DFT results

compound	symmetry	case	theory	remark	formation energy [eV atom⁻¹]
tetragonal Sc2SeSi	I4_1/amd, no. 141	-	r²SCAN	-	-1.32
orthorhombic FO7Ta3	Cmmm, no. 65	-	r²SCAN	-	-3.09
Mn2PtCu	I-4m2	-	r²SCAN	-	-0.45
monoclinic CaCo4Ga2La2	C2/m, no. 12	-	r²SCAN	-	-0.21
tetragonal FeMg14O16V	P4/mmm, no. 123	-	r2SCAN+U	-	-2.88
monoclinic C5Ca4Ni2Ru	C2/m, no. 12	-	r²SCAN	-	-0.20
rhombohedral B4GaP2Sb3	R3m, no. 160	-	PBEsol	-	0.19
triclinic K2FeMo2O8·2H2O	P-1, no. 2	-	r2SCAN+U	-	-1.76
Cu2ZnGe0.125Sn0.875S4	I-42m	random alloy	r²SCAN	-	-0.57
tetragonal Ag3Al4AuSr2	P-4m2, no. 115	-	r²SCAN	-	-0.35
cubic CaO6SrVZr	F-43m, no. 216	-	LDA	doubtful: it includes the strain energy of another functional's geometry	-3.35
AlVO4	I41/amd	-	AM05	doubtful: it includes the strain energy of another functional's geometry	-2.43
monoclinic As7GeZr4	Pm, no. 6	-	r²SCAN	-	-0.93
tetragonal BaGe2Sn2	I4/mmm, no. 139	-	r²SCAN	-	-0.26
rhombohedral Cu3FS3Te	R3m, no. 160	-	HSE06	-	-0.49
Sr2IrN	P4/mmm	-	r2SCAN+rVV10	-	-0.61